DFT results

When tetragonal intermetallic Sc₂Rh (No. 140) is calculated with r²SCAN, the position of the reflectivity dip is 430 nm and the reflectance at the dip minimum is 39 %.

When hexagonal intermetallic ScTiIr (No. 189) is calculated with r²SCAN, the position of the reflectivity dip is 570 nm and the reflectance at the dip minimum is 44 %.

When SrAgGa (Pnma) is calculated with r²SCAN, the position of the reflectivity dip is 700 nm and the reflectance at the dip minimum is 53 %.

When cubic intermetallic BaPt₂ (No. 227) is calculated with r²SCAN, the position of the reflectivity dip is 420 nm and the reflectance at the dip minimum is 36 %.

When tetragonal La₂Sc₂As₂O (No. 139) is calculated with r²SCAN, the position of the reflectivity dip is 550 nm and the reflectance at the dip minimum is 21 %.

When hexagonal zinc scandium nitride ZnSc₄N₃ (No. 194) is calculated with r²SCAN, the position of the reflectivity dip is 570 nm and the reflectance at the dip minimum is 20 %.

When MnP-type PtGe (Pnma) is calculated with r²SCAN, the position of the reflectivity dip is 620 nm and the reflectance at the dip minimum is 48 %.

When tetragonal barium magnesium gold arsenide Ba₂MgAu₃As₄ (No. 115) is calculated with r²SCAN, the position of the reflectivity dip is 600 nm and the reflectance at the dip minimum is 37 %.

When tetragonal intermetallic YAgGa₂Al (No. 119) is calculated with r²SCAN, the position of the reflectivity dip is 410 nm and the reflectance at the dip minimum is 48 %.

When Sc6Mg2CO (Fm-3m) is calculated with r²SCAN, the position of the reflectivity dip is 480 nm and the reflectance at the dip minimum is 39 %.

We ran r²SCAN on orthorhombic intermetallic Sc₃RhCu (No. 63) and found that its position of the reflectivity dip is 440 nm and its reflectance at the dip minimum is 32 %.

We ran r²SCAN on orthorhombic calcium gold aluminum silicide Ca₂Au₃Al₄Si₂ (No. 65) and found that its position of the reflectivity dip is 520 nm and its reflectance at the dip minimum is 33 %.

When RuRh4Pd (P4/mmm) is calculated with r²SCAN, the position of the reflectivity dip is 390 nm and the reflectance at the dip minimum is 75 %.

When cubic intermetallic TiRhCuZn (No. 216) is calculated with r²SCAN, the position of the reflectivity dip is 480 nm and the reflectance at the dip minimum is 47 %.

We ran r²SCAN on tetragonal hafnium zirconium indium nitride HfZr₂InN (No. 123) and found that its position of the reflectivity dip is 680 nm and its reflectance at the dip minimum is 43 %.

When rhombohedral intermetallic Ca₄HgCdPb₂ (No. 166) is calculated with r²SCAN, the position of the reflectivity dip is 440 nm and the reflectance at the dip minimum is 48 %.

We ran r²SCAN on YMgZn17 (R3m) and found that its position of the reflectivity dip is 670 nm and its reflectance at the dip minimum is 66 %.

When LaNb2Ga4 (I4/mmm) is calculated with r²SCAN, the position of the reflectivity dip is 740 nm and the reflectance at the dip minimum is 47 %.

When cubic intermetallic Mg₃Ti₂Al₁₈ (No. 227) is calculated with r²SCAN, the position of the reflectivity dip is 610 nm and the reflectance at the dip minimum is 68 %.

We ran r²SCAN on rhombohedral zirconium tantalum carbide Zr₃Ta₂C₅ (No. 166) and found that its position of the reflectivity dip is 630 nm and its reflectance at the dip minimum is 27 %.

We ran r²SCAN on tetragonal intermetallic Sr₂Ag₃Zn₄Al (No. 115) and found that its position of the reflectivity dip is 740 nm and its reflectance at the dip minimum is 74 %.

We ran r²SCAN on Sc3Ir4Sn (R-3m) and found that its position of the reflectivity dip is 390 nm and its reflectance at the dip minimum is 35 %.

We ran r²SCAN on cubic ruthenium palladium arsenide RuPdAs (No. 216) and found that its position of the reflectivity dip is 400 nm and its reflectance at the dip minimum is 39 %.

When orthorhombic lanthanum copper germanide La₄CuGe₈ (No. 25) is calculated with r²SCAN, the position of the reflectivity dip is 400 nm and the reflectance at the dip minimum is 42 %.

We ran r²SCAN on tetragonal intermetallic V₂Co₉Zn (No. 123) and found that its position of the reflectivity dip is 460 nm and its reflectance at the dip minimum is 62 %.

We ran r²SCAN on orthorhombic intermetallic CaLaGa₃ (No. 63) and found that its position of the reflectivity dip is 690 nm and its reflectance at the dip minimum is 45 %.

When tetragonal intermetallic CuAu₄Zn₅ (No. 123) is calculated with r²SCAN, the position of the reflectivity dip is 420 nm and the reflectance at the dip minimum is 62 %.

When orthorhombic scandium tantalum carbide ScTa₃C₄ (No. 65) is calculated with r²SCAN, the position of the reflectivity dip is 580 nm and the reflectance at the dip minimum is 29 %.

When orthorhombic lanthanum tantalum nitride LaTa₂N₄ (No. 63) is calculated with r²SCAN, the position of the reflectivity dip is 510 nm and the reflectance at the dip minimum is 28 %.